{"formula": "RbCl2F", "sg": "Cm", "xc": "r²SCAN", "formation enthalpy [eV per atom]": -1.50}
{"formula": "K5AgO2S", "sg": "P4/mmm", "xc": "r2SCAN+rVV10", "formation enthalpy [eV per atom]": -1.15}
{"formula": "Rb2Y2Te3Se", "sg": "P3m1", "xc": "r2SCAN+rVV10", "formation enthalpy [eV per atom]": -1.74}
{"formula": "Mg5BeAl8Si6C15", "sg": "Cmcm", "xc": "LDA", "formation enthalpy [eV per atom]": -0.11}